Task: estimate the r²SCAN result for tetragonal HfZrGe₂O₈ (I4̄m2).
Answer: frequency of the strongest IR mode 712 cm⁻¹, integrated intensity of the strongest infrared absorption band 4169 km/mol, total infrared intensity 10796 km/mol and highest LO frequency of the IR-active modes 901 cm⁻¹

Task: estimate the r²SCAN result for Zn5TeSe4 (R3m).
Answer: Kurtz–Perry effective second-harmonic generation coefficient dKP 24.1 pm/V, maximum SHG coefficient d for parallel pump and harmonic polarizations 35.6 pm/V and Miller's ratio 0.126 pm/V

Task: estimate the r²SCAN result for hexagonal Ti₄CuZnC₂ (P6̄m2).
Answer: ε2 at 3 eV excluding the intraband (Drude) term 16 and ε2 at 5 eV excluding the intraband (Drude) term 8.3

Q: What does r2SCAN with HSE06 band edges give for Zn on Mg's site in antifluorite Mg2Ge (Fm-3m) (in the growth that favours it most)?
A: The defect formation energy at the valence band maximum (q = 0) is 0.21 eV.